First-principles data

formula & symmetry & method & remark & result & observed \\
\hline
ThInCsCl$_6$ & P$\bar{3}$1c, No. 163 & r2SCAN+rVV10 & - & convex hull distance ΔE$_{hull}$ 88 meV atom⁻¹; cohesive energy 4.11 eV per atom; mass density 3.34 g cm⁻³; SOC-corrected formation energy -2.147 eV per atom & - \\
MgMn3TiO8 & P1 & r2SCAN+U & - & convex hull distance ΔE$_{hull}$ 94 meV atom⁻¹; mass density 4.12 g cm⁻³ & - \\
CsK2VSe4 & I-42m & r2SCAN+rVV10 & - & convex hull distance ΔE$_{hull}$ 96 meV atom⁻¹; cohesive energy 3.48 eV per atom; mass density 3.32 g cm⁻³ & - \\
AgTeO$_4$ & Pca2$_1$, No. 29 & r²SCAN & - & convex hull distance ΔE$_{hull}$ 15 meV atom⁻¹; cohesive energy 3.46 eV per atom; mass density 6.80 g cm⁻³; SOC-corrected formation energy -0.698 eV per atom & - \\
VLi$_3$Se$_4$ & P$\bar{4}$3m, No. 215 & r2SCAN+rVV10 & - & convex hull distance ΔE$_{hull}$ 59 meV atom⁻¹; cohesive energy 3.64 eV per atom; mass density 2.86 g cm⁻³ & - \\
CrInF$_4$ & C2/m, No. 12 & r2SCAN+U+rVV10 & - & convex hull distance ΔE$_{hull}$ 49 meV atom⁻¹; mass density 4.20 g cm⁻³ & - \\
PuAgZnAs2 & P3m1 & r²SCAN & - & convex hull distance ΔE$_{hull}$ 23 meV atom⁻¹; cohesive energy 3.31 eV per atom; mass density 8.69 g cm⁻³; SOC-corrected formation energy -0.631 eV per atom & - \\
C11H18Cl2N4OZn & P-1 & r2SCAN+rVV10 & - & convex hull distance ΔE$_{hull}$ 139 meV atom⁻¹; cohesive energy 4.43 eV per atom; mass density 1.69 g cm⁻³ & - \\
Tl2AgIn3F12 & R-3m & r²SCAN & - & convex hull distance ΔE$_{hull}$ 38 meV atom⁻¹; cohesive energy 3.80 eV per atom; mass density 5.80 g cm⁻³; SOC-corrected formation energy -2.402 eV per atom & - \\
GaCoSm$_3$S$_7$ & P6$_3$, No. 173 & r²SCAN & 4f levels left out & convex hull distance ΔE$_{hull}$ 16 meV atom⁻¹; mass density 5.23 g cm⁻³; μ$_{net}$ without 4f moments 0.00 μB per formula unit & - \\
Tb$_2$PrNa$_3$Te$_6$ & C2/m, No. 12 & r2SCAN+rVV10 & 4f levels left out & convex hull distance ΔE$_{hull}$ 2 meV atom⁻¹; mass density 5.61 g cm⁻³; SOC-corrected formation energy -1.559 eV per atom & - \\
TlKO & C2/m, No. 12 & r²SCAN & - & convex hull distance ΔE$_{hull}$ 0.0 meV atom⁻¹; cohesive energy 3.03 eV per atom; mass density 6.12 g cm⁻³; SOC-corrected formation energy -1.080 eV per atom & - \\
CaCe(BO3)2 & R-3 & r²SCAN & - & convex hull distance ΔE$_{hull}$ 55 meV atom⁻¹; cohesive energy 6.66 eV per atom; mass density 4.01 g cm⁻³ & - \\
CsAuSiS3 & C2/m & r2SCAN+rVV10 & - & convex hull distance ΔE$_{hull}$ 0.0 meV atom⁻¹; cohesive energy 4.03 eV per atom; mass density 4.49 g cm⁻³; SOC-corrected formation energy -0.919 eV per atom & - \\
SnSrTe$_2$ & R$\bar{3}$m, No. 166 & r2SCAN+rVV10 & - & convex hull distance ΔE$_{hull}$ 60 meV atom⁻¹; cohesive energy 3.71 eV per atom; mass density 5.50 g cm⁻³; SOC-corrected formation energy -1.089 eV per atom & - \\
AgInGa2Cl8 & P-3 & r2SCAN+rVV10 & - & convex hull distance ΔE$_{hull}$ 17 meV atom⁻¹; cohesive energy 3.11 eV per atom; mass density 3.44 g cm⁻³ & - \\
PaLi$_2$Cs$_2$Se$_4$ & C2/m, No. 12 & r2SCAN+rVV10 & - & convex hull distance ΔE$_{hull}$ 0.0 meV atom⁻¹; cohesive energy 4.11 eV per atom; mass density 5.19 g cm⁻³; SOC-corrected formation energy -1.608 eV per atom & - \\
1111-type FeCaAsF & - & r²SCAN & - & convex hull distance ΔE$_{hull}$ 0.0 meV atom⁻¹; cohesive energy 4.63 eV per atom; mass density 4.79 g cm⁻³ & density = 4.89 g/cm³ (ZrCuSiAs type, single crystal, X-ray density) \\
samarium metaphosphate & C222$_{1}$ & r²SCAN & 4f levels left out & convex hull distance ΔE$_{hull}$ 0.0 meV atom⁻¹; mass density 3.76 g cm⁻³ & - \\
tetragonal CdP$_2$ & - & r²SCAN & - & convex hull distance ΔE$_{hull}$ 0.0 meV atom⁻¹; cohesive energy 2.82 eV per atom; mass density 4.13 g cm⁻³ & CdP2 (tetragonal): density = 4.19 g/cm³ \\
CaP$_4$O$_{11}$ & P2$_1$/c, No. 14 & r²SCAN & - & convex hull distance ΔE$_{hull}$ 0.0 meV atom⁻¹; cohesive energy 5.41 eV per atom; mass density 2.32 g cm⁻³ & - \\
La$_3$TeI$_7$ & P3m1, No. 156 & r2SCAN+rVV10 & - & convex hull distance ΔE$_{hull}$ 96 meV atom⁻¹; cohesive energy 4.00 eV per atom; mass density 4.70 g cm⁻³; SOC-corrected formation energy -1.680 eV per atom & - \\
K3CeNp2Te6 & C2/m & r2SCAN+rVV10 & - & convex hull distance ΔE$_{hull}$ 0.0 meV atom⁻¹; cohesive energy 4.17 eV per atom; mass density 5.58 g cm⁻³; SOC-corrected formation energy -1.467 eV per atom & - \\
Na2PdSe2 & Cmc21 & r²SCAN & - & convex hull distance ΔE$_{hull}$ 0.0 meV atom⁻¹; cohesive energy 3.21 eV per atom; mass density 4.58 g cm⁻³ & - \\
ZnAg$_2$Br$_2$Cl$_2$ & Pmn2$_1$, No. 31 & r2SCAN+rVV10 & - & convex hull distance ΔE$_{hull}$ 54 meV atom⁻¹; cohesive energy 2.75 eV per atom; mass density 4.68 g cm⁻³ & - \\
PuZnRbSe$_3$ & Cmcm, No. 63 & r2SCAN+rVV10 & - & convex hull distance ΔE$_{hull}$ 0.0 meV atom⁻¹; cohesive energy 3.88 eV per atom; mass density 6.01 g cm⁻³; SOC-corrected formation energy -1.478 eV per atom & - \\
GaRb$_3$Cl$_6$ & Cmc2$_1$, No. 36 & r2SCAN+rVV10 & - & convex hull distance ΔE$_{hull}$ 73 meV atom⁻¹; cohesive energy 3.26 eV per atom; mass density 2.80 g cm⁻³ & - \\
NiScLiGe & F$\bar{4}$3m, No. 216 & r²SCAN & - & convex hull distance ΔE$_{hull}$ 5 meV atom⁻¹; cohesive energy 4.18 eV per atom; mass density 5.60 g cm⁻³ & - \\
InKCl$_4$ & Pnna, No. 52 & r2SCAN+rVV10 & - & convex hull distance ΔE$_{hull}$ 31 meV atom⁻¹; cohesive energy 3.21 eV per atom; mass density 2.77 g cm⁻³ & - \\
Cu$_3$LuBa$_2$O$_6$ & P4/mmm, No. 123 & r2SCAN+U & - & convex hull distance ΔE$_{hull}$ 4 meV atom⁻¹; mass density 7.01 g cm⁻³ & - \\
C$_{16}$H$_{13}$BrN$_4$O$_4$S & P$\bar{1}$, No. 2 & r2SCAN+rVV10 & - & convex hull distance ΔE$_{hull}$ 392 meV atom⁻¹; cohesive energy 4.91 eV per atom; mass density 1.78 g cm⁻³ & - \\
UCsO$_3$Br & P2$_1$/m, No. 11 & r2SCAN+rVV10 & - & convex hull distance ΔE$_{hull}$ 0.0 meV atom⁻¹; cohesive energy 5.66 eV per atom; mass density 5.89 g cm⁻³; SOC-corrected formation energy -2.878 eV per atom & - \\